{"compound": "Ba2Nb5O9", "space_group": "P4/mmm", "system": "O migration by the vacancy mechanism, path: the easiest", "method": "r2SCAN on a learned potential's paths", "migration barrier [eV]": 1.56}
{"compound": "NpLi4O5", "space_group": "I4/m, No. 87", "method": "r2SCAN meta-GGA", "mean phonon frequency (Li) [cm-1]": 332, "mean phonon frequency (Np) [cm-1]": 169, "mean phonon frequency (O) [cm-1]": 382}
{"compound": "Y3Cu2Ge4", "space_group": "C2/m", "method": "r2SCAN meta-GGA", "energy of formation [eV/atom]": -0.77}
{"compound": "Co4Rh", "space_group": "P-6m2, No. 187", "method": "PBEsol+DMFT", "largest lasting moment of a d shell in the paramagnet [μB]": 0.805, "largest instantaneous moment of a d shell [μB]": 1.658}